Simulation summary

## MgTi2CoIr2Al2 (space group P-4m2)
r2SCAN results
energy above the ground-state hull: 38 meV per atom
crystal binding energy relative to isolated atoms: 5.43 eV/atom
N(E_F): 0.42 per eV per atom
band-structure Sommerfeld coefficient γ_band: 7.92 mJ/(mol K²)
density ρ: 8.96 g/cm³
ΔE_f with SOC: -0.775 eV/atom

## Y₈FeIn₃ (space group P6₃mc, #186)
r2SCAN results
energy above the ground-state hull: 4 meV per atom
crystal binding energy relative to isolated atoms: 4.10 eV/atom
N(E_F): 0.32 per eV per atom
band-structure Sommerfeld coefficient γ_band: 9.1 mJ/(mol K²)
density ρ: 5.54 g/cm³

## TiNb3Ga2 (space group Cmmm)
r2SCAN results
energy above the ground-state hull: 113 meV per atom
crystal binding energy relative to isolated atoms: 5.25 eV/atom
N(E_F): 0.63 per eV per atom
band-structure Sommerfeld coefficient γ_band: 8.94 mJ/(mol K²)
density ρ: 7.74 g/cm³

## TiNb₅Pt₂ (space group P-4m2, #115)
r2SCAN results
energy above the ground-state hull: 0.0 meV per atom
crystal binding energy relative to isolated atoms: 6.55 eV/atom
N(E_F): 0.81 per eV per atom
band-structure Sommerfeld coefficient γ_band: 15.28 mJ/(mol K²)
density ρ: 10.99 g/cm³
ΔE_f with SOC: -0.532 eV/atom

## Ti₆RhAu (space group Pm-3, #200)
r2SCAN results
energy above the ground-state hull: 35 meV per atom
crystal binding energy relative to isolated atoms: 5.03 eV/atom
N(E_F): 0.81 per eV per atom
band-structure Sommerfeld coefficient γ_band: 15.36 mJ/(mol K²)
density ρ: 7.54 g/cm³
ΔE_f with SOC: -0.427 eV/atom

## Cu₂NiSnSe₄ (CNTSe) (space group C2, #5)
r2SCAN results
energy above the ground-state hull: 24 meV per atom
crystal binding energy relative to isolated atoms: 3.56 eV/atom
N(E_F): 0.11 per eV per atom
band-structure Sommerfeld coefficient γ_band: 2.08 mJ/(mol K²)
density ρ: 5.79 g/cm³
ΔE_f with SOC: -0.329 eV/atom

## LaMn6As4 (space group P-6m2)
r2SCAN results
energy above the ground-state hull: 94 meV per atom
crystal binding energy relative to isolated atoms: 3.72 eV/atom
N(E_F): 0.38 per eV per atom
band-structure Sommerfeld coefficient γ_band: 9.8 mJ/(mol K²)
density ρ: 6.62 g/cm³

## Ba2AgAuSb2 (space group P-6m2)
r2SCAN+rVV10 results
energy above the ground-state hull: 1 meV per atom
crystal binding energy relative to isolated atoms: 3.83 eV/atom
N(E_F): 0.014 per eV per atom
band-structure Sommerfeld coefficient γ_band: 0.18 mJ/(mol K²)
density ρ: 7.38 g/cm³
ΔE_f with SOC: -0.993 eV/atom